Simulation summary

Ti3Ir2Ga3 (space group P-62m); r2SCAN; volume of the conventional unit cell: 125.8 Å³; number of formula units Z: 1
ThBi2 (space group P4/nmm); r²SCAN+rVV10; volume of the conventional unit cell: 190.4 Å³; number of formula units Z: 2
Sc2InAlO6 (space group R3); PBEsol; volume of the conventional unit cell (hexagonal axes): 329.5 Å³; number of formula units Z: 3
orthorhombic K$_{4}$AgInH$_{8}$ (space group #65); WC; volume of the conventional unit cell (Z = 2): 539.5 Å³